First-principles data

Compound	Symmetry	Case	Functional	Remark	Result
Zr3SiO8	No. 121	Zr vacancy, site 4d at 0 0.5 0.25	r2SCAN with HSE06 band edges	further charges may be stable	number of unpaired electrons in the +1 charge state 1; number of unpaired electrons in the 0 charge state 2; number of unpaired electrons in the -1 charge state 1; number of unpaired electrons in the -3 charge state 1; number of unpaired electrons in the -4 charge state 0.00
a-ZrO2/Si3Ge heterojunction	-	-	dielectric-dependent PBE0	a learned potential made the glass; this method failed its lab check	computed insulator band gap 5.448 eV
Y5Si3(0001) (P6_3/mcm) on top of YNi2(111) (Fd-3m)	-	-	r2SCAN+rVV10	-	ideal work of separation 3.24 J m-2; shortest interatomic distance across the interface 2.84 Å
PdSn6Se2	No. 189	-	GGA-PBEsol	-	lowest zone-center optical phonon frequency (negative if imaginary) -63.64 cm⁻¹
Pd6NiB	No. 148	double counting: fixed, bands: pbesol, kelvin: 600	PBEsol+DMFT at 600 K with a fixed double counting	-	relative DMFT spectral weight of the magnetic ions at the poorer gap edge (taken as 0 for no gap or a gap set by a wide band) 0.00 %
CoCu2TeO6	No. 24	-	r2SCAN+U	-	volumetric mass density 6.19 g/cm3; E_hull (compound itself excluded from the hull) 4 meV/atom
PbMnSeTe	No. 31	-	r2SCAN+rVV10	not the ground state; without LO-TO splitting	top zone-centre optical mode 216 cm⁻¹
ZnIn2Ga9	P4/mmm	-	r²SCAN	-	interband contribution to ε_2 at 0.5 eV 228; interband contribution to ε_2 at 0.75 eV 117; interband contribution to ε_2 at 1 eV 68; interband contribution to ε_2 at 1.25 eV 57; interband contribution to ε_2 at 1.5 eV 40; interband contribution to ε_2 at 2 eV 25
ZnRu6Nb5	No. 65	-	r²SCAN	-	D(E_F) 0.86 per eV per atom
SrPd2Al10	Cmcm	-	r²SCAN	-	abs. cross section per particle volume (small sphere in water, 400–700 nm) 9.8 μm²/μm³; abs. cross section per particle volume (small sphere in water, 700–1350 nm) 2.9 μm²/μm³
AgBS2	No. 4	-	r2SCAN shifted to the HSE06 gap	-	computed absorption threshold measured from the band-gap energy 0.10 eV; direct absorption edge (α = 10 μm⁻¹) 3.24 eV; direct absorption coefficient at 589 nm 0.00 per μm; ideal solar cell efficiency η (thickness L = 0.5 μm, direct absorption) 8.3 %
GaCrVN	No. 164	-	r²SCAN	-	V 3d electron count per atom (filled states) 3.8; vanadium 3d band centre (filled states only, Fermi level at zero) -2.56 eV; Cr 3d electron count per atom (filled states) 4.8; chromium 3d band centre (filled states only, Fermi level at zero) -2.62 eV; Ga 4s electron count per atom (filled states) 1.1; gallium 4s band centre (filled states only, Fermi level at zero) -6.84 eV